Computed values

At the r²SCAN level, InZr2HfB in P4/mmm, no. 123 shows a bulk modulus of 123 GPa.
According to r²SCAN, Al3Ag2NiZrSc2 in Amm2, no. 38 has a bulk modulus of 109 GPa.
At the r²SCAN level, PtFeHf2Sb2 in I-42d, no. 122 shows a bulk modulus of 153 GPa.
According to r²SCAN, Ir5Mn in Amm2, no. 38 has a bulk modulus of 314 GPa.
At the r²SCAN level, NbZr5C6 in C2/m, no. 12 shows a bulk modulus of 244 GPa.
At the r²SCAN level, MnTaB4 in P6/mmm, no. 191 shows a bulk modulus of 202 GPa.
According to r²SCAN, Pb3MgLi5 in P3m1, no. 156 has a bulk modulus of 29 GPa.
According to r²SCAN+rVV10, Tl2SiSe3 in P-1, no. 2 has a bulk modulus of 22 GPa.
At the r²SCAN level, Pd2Sc3Si3 in Cmcm, no. 63 shows a bulk modulus of 126 GPa.
According to r²SCAN, Zn12Y in I4/mmm, no. 139 has a bulk modulus of 95 GPa.
According to EAM (force field), Ni3Co6WTi2 in R3m, no. 160 has a bulk modulus of 158 GPa.
According to vdW-DF3-opt2, Reuss's bound, as under hydrostatic pressure, ReB4 in P6_3/mmc, no. 194 has a bulk modulus of 306 GPa.